Computed values

According to PBEsol+DMFT, BaCo2Si (P63/mmc) (-3.6% biaxial strain in the (0001) plane) has a coefficient of the T-linear term in the electronic heat capacity of 16.056 mJ/(mol K²).
According to PBEsol+DMFT, Sc3CoNi2 (P4/mmm) has a coefficient of the T-linear term in the electronic heat capacity of 10.806 mJ/(mol K²).
At the PBEsol+DMFT level, intermetallic Ti2HfBi (P4/mmm, #123) shows a coefficient of the T-linear term in the electronic heat capacity of 11.976 mJ/(mol K²).
At the PBEsol+DMFT level, chromium monocarbide (CrC) (Cmcm, #63) shows a coefficient of the T-linear term in the electronic heat capacity of 3.204 mJ/(mol K²).